Calculated properties

r²SCAN gives Al<sub>5</sub>GaSn (P4/mmm) a volume of the conventional unit cell of 132.4 Å³ and a number of formula units Z of 1.
MACE-MPA-0 (machine-learned potential) gives ordered Ga<sub>0.2</sub>Al<sub>0.8</sub>P (I-4m2) a cell volume of 414.7 Å³ and a number of atoms in the cell of 20.
MACE-MPA-0 (machine-learned potential) gives Ti<sub>3</sub>Co<sub>2</sub>Ga<sub>3</sub> (P-62m) a unit cell volume of 114.1 Å³, a number of formula units Z of 1 and a volume per atom of 14.26 Å³.
GGA-PBEsol predicts that Ga4NAs3 (Cm) has a unit cell volume of 310.0 Å³ and a number of formula units Z of 2.
GGA-PBEsol predicts that magnesium chromate (MgCrO<sub>4</sub>) (P2<sub>1</sub>/c) has a volume of the unit cell of 579.6 Å³ and a number of atoms in the cell of 24.
r²SCAN predicts that ThGa<sub>2</sub> (P6/mmm) has a unit-cell volume of 66.57 Å³, a number of formula units Z of 1 and a volume per atom of 22.19 Å³.
PBE0 gives RbHfF<sub>5</sub> (P-1) a unit-cell volume of 616.1 Å³, a number of formula units Z of 6 and a volume per atom of 14.67 Å³.
GGA-PBEsol predicts that Cs<sub>2</sub>MoF<sub>5</sub> (P4/mmm) (remark: not the ground state) has a unit cell volume (8 atoms) of 179.3 Å³ and a volume per atom of 22.41 Å³.
r²SCAN gives NaTaWN<sub>4</sub> (P-1) a volume of the unit cell (Z = 4) of 373.2 Å³.
GGA-PBE predicts that Hf<sub>2</sub>ZnGa (I4/mmm) has a unit cell volume (Z = 2) of 145.9 Å³ and a volume per atom of 18.24 Å³.
r²SCAN gives CuMg<sub>5</sub>O<sub>6</sub> (C2/m) a volume of the conventional unit cell of 224.4 Å³, a number of atoms in the cell of 24 and a volume per atom of 9.350 Å³.
MACE-MPA-0 (machine-learned potential) predicts that PdRu<sub>7</sub>Ge<sub>4</sub> (P-3m1) has a unit cell volume (Z = 1) of 169.5 Å³.
SevenNet-l3i5 (machine-learned potential) predicts that Sc4O3SeS2 (C2) has a unit cell volume (Z = 2) of 330.9 Å³.
r²SCAN predicts that In<sub>3</sub>GaP<sub>3</sub>As (R3m) has a unit cell volume (hexagonal axes) of 600.7 Å³ and a number of formula units Z of 3.
GGA-PBEsol predicts that TiV<sub>2</sub>Si (P4<sub>2</sub>/mmc) has a volume of the unit cell of 106.6 Å³ and a number of formula units Z of 2.
r²SCAN+rVV10 gives RhTiS<sub>3</sub> (P2<sub>1</sub>/m) a cell volume of 172.7 Å³ and a number of formula units Z of 2.
r²SCANh gives HgZr<sub>2</sub>O<sub>4</sub>F<sub>2</sub> (Imm2) a unit cell volume of 225.5 Å³ and a number of atoms in the cell of 18.
r²SCAN gives IrPtGa<sub>4</sub> (I4<sub>1</sub>/amd) a unit cell volume (Z = 4) of 413.0 Å³.
r²SCAN predicts that KSnAs (P63mc) has a cell volume V (6 atoms) of 190.0 Å³ and a volume per atom of 31.66 Å³.
r²SCAN+D4 gives Ag<sub>3</sub>PO<sub>3</sub> (R3c) a unit cell volume (hexagonal axes, 42 atoms) of 561.1 Å³.
PET-OMat-S (machine-learned potential) predicts that ε-titanium monoxide has a unit cell volume (6 atoms) of 62.98 Å³ and a volume per atom of 10.50 Å³.
r²SCAN predicts that La<sub>3</sub>Ti<sub>4</sub>O<sub>12</sub> (Im-3) has a unit-cell volume (Z = 2) of 474.2 Å³.
GGA-PBE gives Ti<sub>3</sub>Co<sub>3</sub>Ge<sub>2</sub>Si (P-6) a unit cell volume (9 atoms) of 122.3 Å³.
DFT-LDA gives In4PSb3 (R3m) a cell volume V (hexagonal axes) of 754.7 Å³ and a number of atoms in the cell of 24.